Calculated properties

Within PBE, Zr2SnGeO8 (space group I-42m) is found to have a unit cell volume of 270.1 Å³ and a number of atoms in the cell of 24.
Mn2RuAg (space group P4/mmm) was studied in r2SCAN, where its unit cell volume (Z = 1) equals 59.52 Å³.
Within rVV10, Heusler LiAg2In is found to have a unit cell volume of 297.8 Å³ and a number of formula units Z of 4.
tetragonal BaC2 (space group I4/mmm) was studied in r2SCAN, where its unit cell volume (6 atoms) equals 140.3 Å³ and its volume per atom equals 23.38 Å³.
Ba4MgCd3 (space group Im-3m) was studied in PBEsol, where its unit cell volume equals 582.0 Å³ and its number of formula units Z equals 2.
Within PBEsol, VMoTe4 (space group P2/m) is found to have a unit cell volume (Z = 1) of 149.2 Å³.
Within PBE, VTaO4 (space group Cmmm) is found to have a unit cell volume (12 atoms) of 135.4 Å³.
Sc2Te3 (space group R-3m) was studied in r2SCAN+rVV10, where its unit cell volume (hexagonal axes) equals 449.4 Å³, its number of formula units Z equals 3 and its volume per atom equals 29.96 Å³.
Within PBEsol, Nb2BO (space group R-3m) is found to have a unit cell volume (hexagonal axes, Z = 3) of 140.3 Å³ and a volume per atom of 11.69 Å³.
CdHgS2 (space group Pmc21) was studied in MACE-MPA-0 (machine-learned potential), where its unit cell volume equals 213.7 Å³ and its number of formula units Z equals 2.
Ni3Sb (space group I4/mmm) was studied in PET-OMat-S (machine-learned potential), where its unit cell volume (Z = 4) equals 206.3 Å³.
TiZrGe (space group I4/mmm) was studied in PBEsol, where its unit cell volume equals 213.7 Å³, its number of atoms in the cell equals 12 and its volume per atom equals 17.81 Å³.